First-principles data

Crystal; Symmetry; Theory; Remark; Result
Be2Cu3Zn; No. 123; r²SCAN; -; "cell volume 63.12 Å³; number of formula units Z 1"
CsP2ScSe6; No. 149; r2SCAN+rVV10; -; cell volume (Z = 1) 330.2 Å³
Pb2STe2Zn; No. 164; DFT-LDA; -; "cell volume 156.5 Å³; number of formula units Z 1"
Cl9Cs3NaV2; No. 12; r2SCAN+U+rVV10; -; "cell volume 789.9 Å³; number of atoms in the cell 30"
Hf3O8Sn; No. 115; GGA-PBEsol; -; "cell volume (Z = 1) 131.9 Å³; volume per atom 10.99 Å³"
HfN4Ti2V; No. 160; GFN1-xTB (tight binding); doubtful: it relaxed to a cell whose proportions differ from the given one's by over 8%; cell volume (hexagonal axes, 24 atoms) 213.7 Å³
Cd5S3SeTe; No. 44; GGA-PBE; -; "cell volume 573.7 Å³; number of formula units Z 2"
half-Heusler CdLiSb; -; r²SCAN; -; cell volume (Z = 4) 298.6 Å³
AgNpO2(SeO3); P-1; r2SCAN+U; -; "cell volume 476.5 Å³; number of formula units Z 4; volume per atom 14.89 Å³"
N4Si2Zr; No. 6; GFN1-xTB (tight binding); -; cell volume (Z = 2) 176.6 Å³
wurtzite aluminum nitride; -; GGA-PBEsol; -; "cell volume 41.92 Å³; number of formula units Z 2; volume per atom 10.48 Å³"
scandium monotelluride (ScTe); No. 194; r²SCAN; -; cell volume (8 atoms) 203.4 Å³
A15 Cr3Ge; -; GGA-PBEsol; -; cell volume (8 atoms) 92.79 Å³
orthorhombic perovskite magnesium metagermanate; -; rigid-ion Morse (force field); -; "cell volume 187.9 Å³; number of atoms in the cell 20"
Al2CuV; No. 123; GGA-PBEsol; -; "cell volume 53.25 Å³; number of formula units Z 1"
Hf2S2Se4Zr; No. 156; PET-OMat-S+D3(BJ) (machine-learned potential); -; cell volume (Z = 1) 210.9 Å³